Computed values

Task: estimate the DFT (r2SCAN) result for orthorhombic Mg$_{3}$Nb$_{2}$O$_{8}$ (space group Cmce) (T = 600 K).
Answer: median mean free path of heat-carrying phonons 23 nm, median group speed of heat-conducting phonon modes 3.7 km s⁻¹ and median lifetime of heat-carrying phonons 5.7 ps

Task: estimate the DFT (r2SCAN) result for half-Heusler yttrium platinum antimonide (T = 600 K).
Answer: median mean free path of heat-carrying phonons 16 nm, median group speed of heat-conducting phonon modes 2.1 km s⁻¹ and median lifetime of heat-carrying phonons 7.0 ps